Calculations on barium tin titanium oxide (Ba3Sn2TiO9) in P4/mmm, tetragonal with rigid-ion Morse (force field) yield a cell volume V of 204.6 Å³ and a number of atoms in the cell of 15.

Calculations on BaTaN2 in P4/nmm with DFT (PBEsol) yield a cell volume V (Z = 2) of 133.7 Å³.

With r2SCAN, at 300 K with vibrations, we obtain for silicon-I a conventional cell volume (8 atoms) of 162.3 Å³.

With r2SCAN meta-GGA, we obtain for intermetallic Nb2Mn3Fe in C2, monoclinic a cell volume (12 atoms) of 170.6 Å³ and a volume per atom of 14.22 Å³.

With HSE06 hybrid DFT, we obtain for K2MnI3Cl3 in Fmm2 a unit cell volume of 1229 Å³ and a number of formula units Z of 4.

Calculations on Ni2CuIn in P4/mmm with vdW-DF3-opt2 yield a cell volume of 51.81 Å³, a number of formula units Z of 1 and a volume per atom of 12.95 Å³.

With PBE+U, we obtain for magnesium silver vanadium oxide (MgAg5VO6) in P-31c, trigonal a cell volume V of 341.6 Å³, a number of atoms in the cell of 26 and a volume per atom of 13.14 Å³.

With r2SCAN+D3(BJ), we obtain for B2SbAs in P-4m2, tetragonal a cell volume of 62.70 Å³ and a number of formula units Z of 1.

With r2SCAN+U, we obtain for manganese titanium ruthenium oxide (Mn2TiRuO6) in R-3, rhombohedral a volume of the unit cell (hexagonal axes, Z = 6) of 654.6 Å³.

Calculations on copper scandium indium sulfide (CuSc2InS4) in R3m, rhombohedral with r2SCAN meta-GGA yield a unit-cell volume (hexagonal axes) of 491.0 Å³ and a number of atoms in the cell of 24.

Calculations on intermetallic CrNiRh in Imma, orthorhombic with r2SCAN meta-GGA yield a cell volume (Z = 8) of 300.2 Å³.

With HSE06 hybrid DFT, we obtain for NaTePO5 in P-1 a volume of the conventional unit cell (Z = 2) of 219.5 Å³.

Calculations on intermetallic MnNi6Zn in P4/mmm, tetragonal with DFT-LDA yield a unit cell volume (8 atoms) of 82.87 Å³.

With r2SCAN meta-GGA, we obtain for indium gallium antimonide (In2Ga5Sb7) in I-4m2, tetragonal a cell volume V of 857.1 Å³ and a number of formula units Z of 2.

Calculations on ScBeC in P63/mmc with DFT (PBE) yield a volume of the conventional unit cell (Z = 2) of 61.14 Å³.

Calculations on CaPb4Se3S2 in Cm with r2SCAN meta-GGA yield a cell volume V (Z = 2) of 555.5 Å³.

With DFT (PBE), we obtain for intermetallic YGa6 in P4/nbm, tetragonal a volume of the unit cell of 272.9 Å³ and a number of formula units Z of 2.

With r2SCAN+rVV10, we obtain for lanthanum indium aluminum sulfide (LaIn2AlS6) in C2/c, monoclinic a volume of the conventional unit cell of 997.6 Å³ and a number of atoms in the cell of 40.

Calculations on barium rhodium bismuth nitride (Ba2RhBiN) in P4/mmm, tetragonal with r2SCAN+rVV10 yield a unit cell volume (5 atoms) of 138.1 Å³.

Calculations on rock-salt zirconium carbide with PET-MAD-S 1.6 (machine-learned potential) yield a cell volume V of 105.4 Å³, a number of formula units Z of 4 and a volume per atom of 13.18 Å³.

With DFT (PBEsol), we obtain for MgBeSnPbP4 in Ama2, orthorhombic a conventional cell volume (32 atoms) of 723.6 Å³.

With r2SCAN meta-GGA, we obtain for zirconium tin oxide (Zr5Sn3O) in P63/mcm, hexagonal a volume of the conventional unit cell of 355.5 Å³, a number of atoms in the cell of 18 and a volume per atom of 19.75 Å³.

With r2SCAN+rVV10, we obtain for ordered K0.2Li0.8Br in R-3m, rhombohedral a cell volume V (hexagonal axes) of 681.0 Å³ and a number of atoms in the cell of 30.

With r2SCAN+U, we obtain for titanium vanadium oxide (Ti3V2O9) in C2/c, monoclinic a conventional cell volume (Z = 4) of 581.3 Å³.